First-principles data

When AlBN₂ [R3m] is calculated with rev-vdW-DF2, the unit-cell volume (hexagonal axes, Z = 3) is 99.72 Å³.

When fcc ruthenium is calculated with RPBE, the unit-cell volume (4 atoms) is 56.11 Å³.

We ran DFT-r2SCAN on magnesium selenite [Pnma] and found that its unit-cell volume is 226.1 Å³, its number of formula units Z is 4 and its volume per atom is 11.31 Å³.

We ran r2SCAN+rVV10 on RbSrBiBr₆ [P-31c] and found that its unit-cell volume is 712.8 Å³ and its number of atoms in the cell is 18.